1. CaNbO4 in P-1, No. 2: MACE-MPA-0 (machine-learned potential) unit cell volume (Z = 2) 175.2 Å³
2. Ag3Cu2NiSb2 in Amm2, No. 38: DFT-PBE (remark: doubtful: it relaxed to a cell whose proportions differ from the given one's by over 8%) cell volume 286.6 Å³, number of formula units Z 2
3. BaCa2F6 in P-3m1, No. 164: DFT-PBE unit-cell volume (9 atoms) 144.9 Å³
4. gamma-TiCu in P4/nmm: EAM (force field) unit cell volume 59.39 Å³, number of atoms in the cell 4, volume per atom 14.85 Å³